DFT results

Calculations on MoLi2NaO4 (space group I-42m, no. 121) (on the lattice of NaLi2CrO4) with MN15-L yield a DOS near E_F (about ±0.2 eV) of 0.301 states/eV per atom, a spin polarization near the Fermi level of 100 % and a largest local spin magnetic moment μ_spin of 0.870 μB.